compound	symmetry	system	method	remark	result
Ti2OF5	I4/mmm	(110) slab, terminated by a half-occupied layer of F, with Ti2OF3 beneath	DFT-r2SCAN	-	local magnetic moment of the topmost Ti atoms 0.33 μ_B
InAuZr6	Pm-3	-	DFT-r2SCAN	-	ε″ (interband, 0.5 eV) 70; ε″ (interband, 0.75 eV) 77; ε″ (interband, 1 eV) 55; ε″ (interband, 1.25 eV) 47; ε″ (interband, 1.5 eV) 44; ε″ (interband, 2 eV) 21
Sn2GeSi	I-42d	at 600 K	DFT-r2SCAN	-	Λ_median of heat-carrying phonons 870 nm; median speed of heat-carrying phonons 2.5 km s⁻¹; median lifetime of the phonons responsible for heat conduction 310 ps
CaBaSi4	Pbam	-	DFT-r2SCAN	-	theoretical bandgap energy 0.00 eV
Ca3CoRhO6	R-3c	-	DFT-HSE06	-	enthalpy of formation -2.16 eV/atom
In4As3P	Pmm2	-	r2SCAN+rVV10	-	total magnetic moment per atom 0.00 μB/atom
Ga2SiSe	Aem2	-	MACE-MPA-0 (machine-learned potential)	-	incompressibility 50 GPa
Al2GaTe3	C2/m	-	r2SCAN+rVV10	-	in-plane electron effective mass 0.24 m₀; electron DOS mass mde 0.49 m₀; effective density of states for electrons at room temperature 8.7e+18 cm⁻³; energy offset of the second conduction band from the first 0.44 eV; effective hole mass 1.0 m₀; in-plane hole effective mass 1.3 m₀
Cd2Rb3F7	I4/mmm	-	DFT-r2SCAN	-	energy above hull (E_hull) 0.0 meV/atom; crystal binding energy relative to isolated atoms 3.62 eV/atom; density ρ 4.62 g/cm^3
Sn3AgZr5	P6_3/mcm	-	DFT-r2SCAN	-	Zr–Ag nearest-neighbor distance 2.89 Å; Zr–Sn nearest-neighbor distance 2.96 Å; shortest Zr–Zr distance 2.96 Å
Ba2AgGaSe5	Cmc21	-	r2SCAN+rVV10	-	energy above hull (E_hull) 81 meV/atom; crystal binding energy relative to isolated atoms 3.94 eV/atom; density ρ 5.63 g/cm^3
HfRh4Zn3	P4/mmm	-	DFT-r2SCAN	-	ρλ along the worst axis 16.3 ×10⁻¹⁶ Ω m²
CoWGe	Pnma	-	MS2	doubtful: it includes the strain energy of another functional's geometry	enthalpy of formation -0.04 eV/atom
Sn2Rh2La	P4/nmm	-	DFT-r2SCAN	-	unscreened plasma frequency 3.98 eV; rms band velocity at the Fermi level 4.63 ×10⁵ m/s; ρλ 15.1 ×10⁻¹⁶ Ω m²; minimum plasma frequency 2.42 eV; maximum plasma frequency 4.56 eV; ρ0λ along the best axis 11.5 ×10⁻¹⁶ Ω m²
TlCaCuCl4	P21/m	-	r2SCAN+rVV10	-	Vzz(Tl) -11.2 ×10²¹ V/m²; thallium electric field gradient (EFG) asymmetry parameter 0.33; Vzz(Ca) 2.05 ×10²¹ V/m²; calcium electric field gradient (EFG) asymmetry parameter 0.98; modulus of the calcium nuclear quadrupole coupling e²Qq/h 2.03 MHz; highest zero-field quadrupole resonance frequency of the Ca nuclei 0.390 MHz
V3O3(PO4)	R3m	-	GW (G₀W₀@r2SCAN)	-	theoretical minimum direct energy gap 1.70 eV; theoretical Eg^SOC 1.60 eV; energy separation between the spin-up and spin-down valence band maxima 3.83 eV; absolute energy difference between the majority- and minority-spin CBMs 0.99 eV; QP renormalization factor Z_VBM 0.64; spectral weight of the quasiparticle peak at the CBM 0.64